formula; space group; theory; remark; result
BaSn2AsN; C2/c; r2SCAN meta-GGA; -; cell volume V (40 atoms) 1108 Å³
Cs2HgTe2 (cesium mercury telluride); Ibam; GGA-PBE; -; volume of the conventional unit cell (20 atoms) 962.0 Å³
intermetallic PdCdBi; F-43m; r2SCAN meta-GGA; -; unit-cell volume (Z = 4) 279.7 Å³
NaO (sodium oxide); P63/mmc; vdW-DF3-opt1; -; "volume of the conventional unit cell (8 atoms) 98.79 Å³; volume per atom 12.35 Å³"
Gd2OsIrP2O2; P-4m2; r2SCAN meta-GGA; -; "volume of the unit cell 128.0 Å³; number of atoms in the cell 8"
intermetallic Mg4RhCu; I422; r2SCAN meta-GGA; -; "cell volume 215.1 Å³; number of atoms in the cell 12"
YTaO4 (yttrium tantalum oxide); P-4m2; DFT-LDA; -; unit cell volume (6 atoms) 65.81 Å³
LiNi3Cu3Ge; Amm2; AM05; -; "cell volume 178.8 Å³; number of formula units Z 2"
Mg4ZnS2Te3; Imm2; BEEF-vdW; -; "unit cell volume 576.8 Å³; number of formula units Z 2; volume per atom 28.84 Å³"
NdCuSi (neodymium copper silicide); P63/mmc; r2SCAN meta-GGA; -; cell volume (6 atoms) 121.1 Å³
EuMn7O12 (europium manganese oxide); Im-3; r2SCAN meta-GGA; -; "cell volume V 406.8 Å³; number of formula units Z 2; volume per atom 10.17 Å³"
haydeeite (Cu3Mg(OH)6Cl2); -; SCAN; -; "unit cell volume (18 atoms) 192.1 Å³; volume per atom 10.67 Å³"
MgIn3; Fmmm; MACE-MPA-0 (machine-learned potential); doubtful; "cell volume (16 atoms) 402.9 Å³; volume per atom 25.18 Å³"
K3GdCu2S4 (potassium gadolinium copper sulfide); R-3m; r2SCAN meta-GGA; -; "unit-cell volume (hexagonal axes) 702.6 Å³; number of formula units Z 3"
intermetallic LiSn3; F-43m; r2SCAN meta-GGA; -; unit cell volume (Z = 20) 2330 Å³
TiNb2C3 (titanium niobium carbide); Immm; r2SCAN meta-GGA; -; "cell volume V (12 atoms) 130.8 Å³; volume per atom 10.90 Å³"